Calculated properties

LaMg2Au4In intermetallic (R-3m, rhombohedral)
functional: r²SCAN
permittivity at 633 nm (ε1): -7.0
permittivity at 633 nm (ε2): 24

AgBiSCl2 (Cmcm, orthorhombic), S-on-Cl antisite defect
functional: r2SCAN with HSE06 band edges
transition level above valence band (0/-1): 0.42 eV
transition level below conduction band (0/-1): 1.54 eV

MgCoF4 (magnesium cobalt fluoride) (I-42m, tetragonal)
functional: r2SCAN+U
density: 4.12 g/cm³

Pd7Ag4Au intermetallic (P-1, triclinic)
functional: r²SCAN
electrons per atom (filled shells, Pd 4d): 9.4
band centre from the Fermi level (filled shells, Pd 4d): -2.00 eV
electrons per atom (filled shells, Ag 4d): 9.8
band centre from the Fermi level (filled shells, Ag 4d): -4.16 eV
electrons per atom (filled shells, Au 5d): 9.7
band centre from the Fermi level (filled shells, Au 5d): -3.93 eV

double perovskite Sr2CaTeO6, holes
functional: HSE06 + SOC
remark: The holes are so heavy that they may hop rather than move in bands, which the calculation assumes
Seebeck coefficient at 300 K (doping 1e+18 per cm³): 777 μV/K
Seebeck coefficient at 300 K (doping 1e+19 per cm³): 579 μV/K
Seebeck coefficient at 300 K (doping 1e+20 per cm³): 382 μV/K
Seebeck coefficient at 300 K (doping 1e+21 per cm³): 192 μV/K

cotunnite-type titania
functional: r²SCAN
density: 5.18 g/cm³
energy above competing phases: 266 meV/atom
cohesive energy: 6.52 eV/atom
observed: TiO2 (rutile, P42/mnm): density 4260 kg/m³ (298 K), cohesive energy 6.6 eV per atom

H2MnPO5 (C2/c, monoclinic)
functional: OFR2
remark: not the ground state
largest spin moment on one atom: 3.641 μB

LiSnAs (lithium tin arsenide) (R-3m, rhombohedral)
functional: r2SCAN+rVV10
calculated band gap with spin-orbit coupling: 0.00 eV

Zr3Pd3In2Al intermetallic (Amm2, orthorhombic)
functional: r²SCAN
field gradient Vzz (In): -5.98 ×10²¹ V/m²
field gradient's asymmetry (In): 0.96
quadrupole coupling size (In): 112 MHz
highest NQR line (In): 17.2 MHz
field gradient Vzz (Al): 0.54 ×10²¹ V/m²
field gradient's asymmetry (Al): 0.64

film of tetragonal Ta2B (001) on cubic C (100)
functional: r2SCAN+rVV10
shortest distance across: 1.66 Å

Ta3Nb2W4 intermetallic (C2/m, monoclinic)
functional: r²SCAN
absorption of a small sphere in water (400 to 700 nm): 12 μm²/μm³
absorption of a small sphere in water (700 to 1350 nm): 4.8 μm²/μm³

Ca2BiO2(AsO4) (Cmc21), N on O's site, site 4a at 0 0.18 0.76
functional: DD-RSH-CAM
transition level above valence band (+1/0): 0.89 eV
transition level below conduction band (+1/0): 4.91 eV
transition level above valence band (0/-1): 2.64 eV
transition level below conduction band (0/-1): 3.16 eV

IrAsS (Pca21, orthorhombic), at 600 K
functional: r²SCAN
cubic forces at classical thermal displacements percent of harmonic: 14
four phonon percent of heat carrying phonons scattering: 4
tunnelling percent of conductivity: 0.00

LaIrPdSn2 (P4/nmm)
functional: r²SCAN
unscreened plasma energy of free electrons: 4.29 eV
least unscreened plasma energy over polarisations: 2.69 eV
lowest plasmon: 13.30 eV
plasmonic quality −ε1/ε2 at 633 nm: 0.31
sunlight absorbed by an opaque piece: 42 %
daylight through a 10 nm film: 41 %

Ni8GaSb2 (nickel gallium antimonide) (C2/m, monoclinic), 121Sb Mössbauer spectrum
functional: r²SCAN
isomer shift against InSb (Sb): 2.14 mm/s
quadrupole coupling (Sb): 4.35 mm/s
field gradient Vzz (Sb): -9.92 ×10²¹ V/m²
field gradient's asymmetry (Sb): 0.92

Nb2CuZn intermetallic (P4/mmm, tetragonal)
functional: r²SCAN
wavelength (dip in reflectance): 610 nm
reflectance (dip in reflectance): 50 %

Rb2PdF3Cl (Amm2, orthorhombic)
functional: r²SCAN
lowest optical phonon at the zone centre (negative if imaginary): 69.05 cm⁻¹
mean electronic relative permittivity: 2.430
long-wavelength refractive index (mean over directions): 1.559

HfVGe (hafnium vanadium germanide) (P4/nmm, tetragonal)
functional: r²SCAN
bulk modulus: 147 GPa

Sc4Hf2TlIn intermetallic (P4/mmm, tetragonal), 2 + 2 superlattice
functional: r²SCAN
formation energy: -0.23 eV/atom

CdHgSe2 (Cm), -0.75% biaxial strain in the (001) plane
functional: r²SCAN
energy relative to the unstrained cell: 0.591 meV/atom
mean in-plane stress, positive in tension: -0.434 GPa

AgBS2 (I-42d, tetragonal), at 600 K
functional: r²SCAN
frequency below which heat is carried (50%): 66 cm-1
frequency below which heat is carried (90%): 352 cm-1

Ba2CmO4 (Pbam)
functional: r2SCAN shifted to the HSE06 gap
refractive index at 589 nm (along a): 1.87
refractive index at 589 nm (along b): 2.39
refractive index at 589 nm (along c): 1.95

CdZn3Se4 (cadmium zinc selenide) (Amm2, orthorhombic), (010) surface, outermost layer CdZnSe2, subsurface Se, from the bulk band edges
functional: HSE
surface ionization energy: 6.13 eV

Mg2Sc2Co (I4/mmm), at 8 GPa
functional: BEEF-vdW
volume: 18.0 Å³/atom